When NiSnB<sub>2</sub>O<sub>6</sub> [R-3, rhombohedral] is calculated with r2SCAN+U, the calculated smallest direct band-gap energy E<sub>g</sub>,dir is 4.28 eV and the calculated band gap with SOC is 3.97 eV. When MoHg<sub>3</sub>Te<sub>2</sub>F<sub>6</sub> [C2/m, monoclinic] is calculated with DFT-HSE06, the calculated smallest direct band-gap energy E<sub>g</sub>,dir is 1.99 eV. We ran DFT-HSE06 on CdCeNa<sub>2</sub>Se<sub>4</sub> [P2/m, monoclinic] and found that its calculated smallest direct band-gap energy E<sub>g</sub>,dir is 1.51 eV, its calculated band gap with SOC is 1.40 eV and its calculated spin-orbit-corrected direct band-gap energy is 1.40 eV. When TeI3Cl [Pmn21] is calculated with r2SCAN+rVV10, the calculated smallest direct band-gap energy E<sub>g</sub>,dir is 1.57 eV and the calculated band gap with SOC is 1.08 eV. We ran DFT-HSE06 on ThS<sub>2</sub>Br<sub>2</sub> [C2/m, monoclinic] and found that its calculated smallest direct band-gap energy E<sub>g</sub>,dir is 3.09 eV, its calculated band gap with SOC is 3.08 eV and its calculated spin-orbit-corrected direct band-gap energy is 3.09 eV. When C<sub>5</sub>H<sub>10</sub>F<sub>2</sub>N<sub>2</sub> [C2/c, monoclinic] is calculated with DFT-HSE06, the calculated smallest direct band-gap energy E<sub>g</sub>,dir is 6.82 eV and the calculated band gap with SOC is 6.80 eV. We ran DFT-HSE06 on KP<sub>3</sub>I<sub>4</sub> [P-1, triclinic] and found that its calculated smallest direct band-gap energy E<sub>g</sub>,dir is 2.40 eV and its calculated band gap with SOC is 2.29 eV. When CsTlAg2Br4 [I222] is calculated with DFT-HSE06, the calculated smallest direct band-gap energy E<sub>g</sub>,dir is 3.79 eV, the calculated band gap with SOC is 3.06 eV and the calculated spin-orbit-corrected direct band-gap energy is 3.42 eV. When PbBa<sub>3</sub>Cl<sub>4</sub>F<sub>4</sub> [P4mm, tetragonal] is calculated with DFT-HSE06, the calculated smallest direct band-gap energy E<sub>g</sub>,dir is 6.17 eV. When Tl2VBr2Cl4 [C2/m] is calculated with r2SCAN+U+rVV10, the calculated smallest direct band-gap energy E<sub>g</sub>,dir is 0.92 eV and the calculated band gap with SOC is 0.65 eV. We ran DFT-HSE06 on Au<sub>2</sub>Ca<sub>4</sub>SrO<sub>8</sub> [I4/mmm, tetragonal] and found that its calculated smallest direct band-gap energy E<sub>g</sub>,dir is 2.98 eV and its calculated band gap with SOC is 2.93 eV. When Zr<sub>2</sub>AgK<sub>3</sub>Se<sub>6</sub> [C2/m, monoclinic] is calculated with r2SCAN+rVV10, the calculated smallest direct band-gap energy E<sub>g</sub>,dir is 1.49 eV.